DFT results

orthorhombic lithium titanium oxide Li4Ti7O16 (Pnnm, No. 58)
functional: r2SCAN+U
V/N: 10.7 Å³/atom

monoclinic As2Se3 (C2/m, No. 12)
functional: AMSET (on r2SCAN's bands)
μe in the photovoltaic cell: 176.3 cm²/(V s)
μp in the cell: 31.4 cm²/(V s)